First-principles data

When CdZr2N in R3m is calculated with r2SCAN, the volume of the conventional unit cell (hexagonal axes) is 210.6 Å³, the number of atoms in the cell is 12 and the volume per atom is 17.55 Å³.

We ran r2SCAN on GaCdGd in P-62m and found that its volume of the conventional unit cell is 202.2 Å³ and its number of atoms in the cell is 9.

When CuIrLa<sub>2</sub> in P4/mmm is calculated with r2SCAN, the volume of the conventional unit cell is 95.24 Å³ and the number of formula units Z is 1.

We ran PBEsol on Mg<sub>2</sub>Cd<sub>2</sub>STe<sub>3</sub> in P3m1 and found that its volume of the conventional unit cell is 247.9 Å³ and its number of formula units Z is 1.

When C14 Os<sub>2</sub>Y is calculated with optB86b-vdW, the volume of the conventional unit cell (12 atoms) is 214.0 Å³ and the volume per atom is 17.83 Å³.

When Li<sub>2</sub>P<sub>3</sub> in C2/m is calculated with PET-OMat-S+D3(BJ) (machine-learned potential), the volume of the conventional unit cell (Z = 4) is 359.6 Å³ and the volume per atom is 17.98 Å³.

We ran r2SCAN on CsNpAs<sub>2</sub>O<sub>8</sub> in P-3 and found that its volume of the conventional unit cell (Z = 1) is 227.9 Å³.

When CsSbS<sub>2</sub> in P2<sub>1</sub>/c is calculated with r2SCAN, the volume of the conventional unit cell is 539.7 Å³, the number of atoms in the cell is 16 and the volume per atom is 33.73 Å³.